DFT results

At the SevenNet-l3i5 (machine-learned potential) level, RbS3Cl (R3m) shows a lowest zone-centre optic mode frequency (negative when imaginary) of 26.49 1/cm.

According to GGA-PBEsol, Ca (P63/mmc, hexagonal) has a lowest zone-centre optic mode frequency (negative when imaginary) of 44.63 1/cm.